DFT results

compound  space group  theory  effective hole mass for density of states calculations [m_0]  effective density of states in the valence band at 300 K [per cm³]  VB1–VB2 splitting [eV]
dysprosium iodide (DyI3)  C2/m  r2SCAN+rVV10  2.4  9.3e+19  0.00
NbS2ICl  P-1  r2SCAN+rVV10  5.7  3.4e+20  0.54
TmLuS2Br2  Pmm2  r2SCAN+rVV10  1.2  3.3e+19  0.01
ZrGe2F8  C2/m  r2SCAN+rVV10  4.7  2.5e+20  0.43